crystal, symmetry, system, method, remark, result, experiment
VMo₃S₈, No. 187, "+1.5% biaxial strain in the (0001) plane, other dimensions held", PBEsol+DMFT, -, electronic heat capacity coefficient γ 13.10 mJ/(mol K²), -
RhAg₃Cl₈, No. 21, -, r²SCAN+rVV10, -, energy above hull 21 meV/atom; cohesive energy 2.86 eV/atom; states at Fermi level 0.34 per eV per atom; unenhanced Sommerfeld coefficient 9.7 mJ/(mol K²); density 4.16 g/cm³, -
Au₃Hf, No. 59, -, r2SCAN, -, isochoric heat capacity (50 K) 55.6 J/(mol K); isochoric heat capacity (100 K) 84.4 J/(mol K); isochoric heat capacity (200 K) 95.6 J/(mol K); isochoric heat capacity (298 K) 98.0 J/(mol K); isochoric heat capacity (600 K) 99.2 J/(mol K); isochoric heat capacity (1000 K) 99.6 J/(mol K), -
Ce₂KS₆, No. 71, -, r²SCAN+rVV10, -, energy above hull 0.0 meV/atom; cohesive energy 4.84 eV/atom; states at Fermi level 0.52 per eV per atom; unenhanced Sommerfeld coefficient 10.98 mJ/(mol K²); density 3.77 g/cm³, -
Cu₂AsSeS₂, No. 36, -, r2SCAN, -, energy above hull 78 meV/atom; cohesive energy 3.38 eV/atom; states at Fermi level 0.56 per eV per atom; unenhanced Sommerfeld coefficient 7.92 mJ/(mol K²); density 4.68 g/cm³, -
Al₅AgLa, No. 123, -, r2SCAN, -, energy above hull 180 meV/atom; cohesive energy 3.69 eV/atom; states at Fermi level 0.35 per eV per atom; unenhanced Sommerfeld coefficient 5.74 mJ/(mol K²); density 4.44 g/cm³, -
MnRhAl2, P4/mmm, -, r2SCAN, -, energy above hull 68 meV/atom; cohesive energy 4.64 eV/atom; states at Fermi level 0.36 per eV per atom; unenhanced Sommerfeld coefficient 3.40 mJ/(mol K²); density 6.50 g/cm³, -
Y7Rh2Pd2, Imm2, -, r2SCAN, -, energy above hull 49 meV/atom; cohesive energy 5.02 eV/atom; states at Fermi level 0.79 per eV per atom; unenhanced Sommerfeld coefficient 20.5 mJ/(mol K²); density 6.28 g/cm³, -
Ag₆LaCa₂, No. 191, -, r2SCAN, -, energy above hull 29 meV/atom; cohesive energy 3.07 eV/atom; states at Fermi level 0.51 per eV per atom; unenhanced Sommerfeld coefficient 10.71 mJ/(mol K²); density 6.69 g/cm³, -
RuB2, Pmmn, -, r2SCAN, -, isochoric heat capacity (50 K) 3.3 J/(mol K); isochoric heat capacity (100 K) 13.8 J/(mol K); isochoric heat capacity (200 K) 33.9 J/(mol K); isochoric heat capacity (298 K) 48.6 J/(mol K); isochoric heat capacity (600 K) 66.3 J/(mol K); isochoric heat capacity (1000 K) 71.4 J/(mol K), -
Hf₄N₃, No. 12, -, r2SCAN, -, energy above hull 63 meV/atom; cohesive energy 7.32 eV/atom; states at Fermi level 0.38 per eV per atom; unenhanced Sommerfeld coefficient 6.23 mJ/(mol K²); density 13.54 g/cm³; formation energy with spin-orbit coupling -1.634 eV/atom, -
CoIr2Ga4, R-3m, -, r2SCAN, -, energy above hull 42 meV/atom; cohesive energy 4.72 eV/atom; states at Fermi level 0.40 per eV per atom; unenhanced Sommerfeld coefficient 6.58 mJ/(mol K²); density 11.67 g/cm³; formation energy with spin-orbit coupling -0.375 eV/atom, -
Sm3Ru2Ge2, Pbcm, -, r2SCAN, -, states at Fermi level 0.34 per eV per atom; unenhanced Sommerfeld coefficient 5.67 mJ/(mol K²); density 8.82 g/cm³, -
a-Zr₅₅Co₄₅, -, -, r2SCAN, a learned potential made the glass, vibrational entropy at 300 K 4.37 k_B per atom; zero-point energy 27.6 meV/atom, -
MoV₃Cs₂F₁₂, No. 166, -, r²SCAN+U, -, energy above hull 0.0 meV/atom; states at Fermi level 0.11 per eV per atom; unenhanced Sommerfeld coefficient 4.7 mJ/(mol K²); density 4.11 g/cm³, -
AlCo₂Sc, No. 225, "double counting: fixed, bands: r2scan, kelvin: 600", r²SCAN+DMFT at 600 K with a fixed double counting, -, "magnetic ions' share of the states at the poorer edge of the gap by DMFT, taken as 0 if there is no gap or a wide band sets it 0.00 %; electronic heat capacity coefficient by DMFT 1.2 mJ/(mol K²)", -
melt-quenched amorphous 69.5In₂O₃·30.5WO₃, -, -, r²SCAN+rVV10, a learned potential made the glass, vibrational entropy at 300 K 2.68 k_B per atom; zero-point energy 63.6 meV/atom, -
NiPt₂Ta, No. 22, -, PBEsol+DMFT, -, electronic heat capacity coefficient γ 3.448 mJ/(mol K²), -
Ni₈Sc₃La, No. 156, -, r2SCAN, -, energy above hull 59 meV/atom; cohesive energy 4.81 eV/atom; states at Fermi level 0.70 per eV per atom; unenhanced Sommerfeld coefficient 19.7 mJ/(mol K²); density 7.25 g/cm³, -
InRuLa₅, No. 123, -, r2SCAN, -, energy above hull 78 meV/atom; cohesive energy 4.36 eV/atom; states at Fermi level 1.00 per eV per atom; unenhanced Sommerfeld coefficient 16.59 mJ/(mol K²); density 7.02 g/cm³, -
Ag5Au2Te4, C2/m, -, r²SCAN+rVV10, -, energy above hull 83 meV/atom; cohesive energy 3.04 eV/atom; states at Fermi level 0.27 per eV per atom; unenhanced Sommerfeld coefficient 6.9 mJ/(mol K²); density 8.44 g/cm³; formation energy with spin-orbit coupling 0.007 eV/atom, -
ZrMo2O8, Pmn21, -, r2SCAN, -, isochoric heat capacity (50 K) 48 J/(mol K); isochoric heat capacity (100 K) 103 J/(mol K); isochoric heat capacity (200 K) 169 J/(mol K); isochoric heat capacity (298 K) 204 J/(mol K); isochoric heat capacity (600 K) 249 J/(mol K); isochoric heat capacity (1000 K) 264 J/(mol K), "ZrMo2O8 (cubic, Pa-3): heat capacity = 210.06 J/(mol K) (298.15 K)"
Hf₂PN, No. 194, -, r2SCAN, -, energy above hull 109 meV/atom; cohesive energy 6.79 eV/atom; states at Fermi level 0.12 per eV per atom; unenhanced Sommerfeld coefficient 1.12 mJ/(mol K²); density 11.47 g/cm³; formation energy with spin-orbit coupling -1.565 eV/atom, -
SrMgInGe2, I-4m2, -, r2SCAN, -, energy above hull 31 meV/atom; cohesive energy 3.17 eV/atom; states at Fermi level 0.31 per eV per atom; unenhanced Sommerfeld coefficient 3.65 mJ/(mol K²); density 5.11 g/cm³, -
Sr3Rh3Cu8, Immm, -, r2SCAN, -, energy above hull 124 meV/atom; cohesive energy 3.81 eV/atom; states at Fermi level 0.48 per eV per atom; unenhanced Sommerfeld coefficient 15.8 mJ/(mol K²); density 6.92 g/cm³, -
Al₁₆Pd₇Ti₆, No. 225, -, r2SCAN, -, isochoric heat capacity (50 K) 122 J/(mol K); isochoric heat capacity (100 K) 339 J/(mol K); isochoric heat capacity (200 K) 566 J/(mol K); isochoric heat capacity (298 K) 644 J/(mol K); isochoric heat capacity (600 K) 702 J/(mol K); isochoric heat capacity (1000 K) 716 J/(mol K), -
In₇PtGeO₈, No. 216, -, r2SCAN, -, energy above hull 27 meV/atom; cohesive energy 4.42 eV/atom; states at Fermi level 0.19 per eV per atom; unenhanced Sommerfeld coefficient 7.7 mJ/(mol K²); density 7.47 g/cm³; formation energy with spin-orbit coupling -1.529 eV/atom, -
Ba2CdWO6, I4/m, -, PET-OMAD-S (machine-learned potential), -, lowest optical phonon at the zone centre (negative if imaginary) 45.87 cm⁻¹; mean linear thermal expansion coefficient at 300 K 11.33 10⁻⁶/K; mean Grüneisen parameter at 300 K 1.788; heat capacity at constant pressure at 300 K 212.2 J/(mol K); entropy at 298.15 K 273.3 J/(mol K), -
CuGdBaTe₃, No. 63, -, r²SCAN+rVV10, -, isochoric heat capacity (50 K) 82.2 J/(mol K); isochoric heat capacity (100 K) 125.4 J/(mol K); isochoric heat capacity (200 K) 142.8 J/(mol K); isochoric heat capacity (298 K) 146.4 J/(mol K); isochoric heat capacity (600 K) 148.8 J/(mol K); isochoric heat capacity (1000 K) 149.4 J/(mol K), -
Sc₃SbN₂, No. 194, -, r2SCAN, -, energy above hull 156 meV/atom; cohesive energy 5.70 eV/atom; states at Fermi level 0.40 per eV per atom; unenhanced Sommerfeld coefficient 5.64 mJ/(mol K²); density 5.28 g/cm³; formation energy with spin-orbit coupling -1.670 eV/atom, -
Sn₂Ag₃Mg₂, No. 71, -, r2SCAN, -, energy above hull 85 meV/atom; cohesive energy 2.70 eV/atom; states at Fermi level 0.31 per eV per atom; unenhanced Sommerfeld coefficient 5.04 mJ/(mol K²); density 6.81 g/cm³; formation energy with spin-orbit coupling -0.051 eV/atom, -
RhZnSr₂O₆, No. 14, -, r2SCAN, -, isochoric heat capacity (50 K) 41 J/(mol K); isochoric heat capacity (100 K) 102 J/(mol K); isochoric heat capacity (200 K) 173 J/(mol K); isochoric heat capacity (298 K) 206 J/(mol K); isochoric heat capacity (600 K) 237 J/(mol K); isochoric heat capacity (1000 K) 245 J/(mol K), -